Simulation summary

Crystal  Space group  System  Functional  Remark  Result
ScCsS₂  R-3m, No. 166  -  LDA  -  bulk modulus 59 GPa
V₃ZnO₈  Iba2, No. 45  -  r2SCAN+U  -  calculated Eg 1.6 eV
FrCuS₂O₈  P-1, No. 2  -  HSE06  -  calculated minimum direct band gap 2.24 eV; calculated electronic band gap Eg with SOC included 2.21 eV; calculated lowest direct bandgap including spin-orbit interaction 2.24 eV
Ga₄Co₂Hf₃  P3, No. 143  V_Co× (next to 6 Ga and 3 Hf), 27-atom cell, from the pure elements  BEEF-vdW  doubtful: it includes the strain energy of another functional's geometry  formation energy E_f 1.4 eV
Ag8Cr3O12I2  P63/m  -  r2SCAN  -  hole eff. mass (ab plane) 2.4 m₀; c-axis hole effective mass 2.3 m₀
Zn2GeTe4  I-42m  -  HSE06 + SOC  -  intrinsic conductivity per unit relaxation time (σ/τ) at T = 600 K 0.00074 ×10¹⁸ per Ω m s; intrinsic conductivity per unit relaxation time (σ/τ) at T = 900 K 0.025 ×10¹⁸ per Ω m s
TiCaN₂  Pna2₁, No. 33  -  r2SCAN  -  C11 168 GPa; C12 130 GPa; C13 82.0 GPa; C22 195 GPa; C23 102 GPa; C33 124 GPa
Ir₃NiZr₂Si₄  P-4m2, No. 115  -  r2SCAN  -  Fermi-level density of states 0.43 per eV per atom
LaIr2Zn2  P4/mmm  -  r2SCAN  -  Drude plasma energy ħΩ_p 4.05 eV; √⟨v_F²⟩ 5.13 ×10⁵ m/s; interconnect figure of merit ρλ 16.9 ×10⁻¹⁶ Ω m²; ħω_p,min 3.53 eV; largest intraband plasma frequency 4.29 eV; best-axis ρλ 15.2 ×10⁻¹⁶ Ω m²
ScSr₂O₃I  P4/nmm, No. 129  -  r2SCAN+rVV10 shifted to the HSE06 gap  -  ordinary refractive index at 589 nm 2.00; c-axis refractive index at 589 nm 2.03
Na8Sb2Po  Immm  -  r2SCAN + SOC  -  valence-band spin splitting Δv 0.00 meV; spin-splitting parameter α of the valence band 0.00 eV Å; conduction-band spin splitting Δc 0.00 meV; spin-splitting coefficient α for conduction electrons 0.00 eV Å
Fe₂Cu₂Sr₃O₅Se₂  I4/mmm, No. 139  -  r2SCAN  -  distance to the convex hull 0.0 meV/atom; cohesive energy per atom 4.91 eV per atom; volumetric mass density 5.82 g/cm^3
SnZn₃Ti₁₂  Pmmm, No. 47  -  r2SCAN  -  highest spin moment in any atom-centred sphere 0.45 μB
AgTlKCl₆  C2, No. 5  -  HSE06  -  calculated Eg 1.6 eV
Mo₂WSe₄S₂  P3m1, No. 156  p-type carriers  r2SCAN + SOC  The undoped crystal's own electrons and holes change the coefficient by 10 μV/K or more up to 10¹⁹ per cm³ at 900 K, and the second set's often at heavier doping and lower temperature too. Those values hang on the gap, and on giving electrons and holes the same relaxation time. r2SCAN usually makes a gap too narrow. HSE06 gives these bands a gap of 1.13 eV  thermopower at 900 K for a doping level of 1e+18 cm⁻³ 142 uV/K; thermopower at 900 K for a doping level of 1e+19 cm⁻³ 462 uV/K; thermopower at 900 K for a doping level of 1e+20 cm⁻³ 287 uV/K; thermopower at 900 K for a doping level of 1e+21 cm⁻³ 131 uV/K
Zn₂₅Cs₂Te₂₆  P-4m2, No. 115  -  HSE06  -  calculated Eg 1.7 eV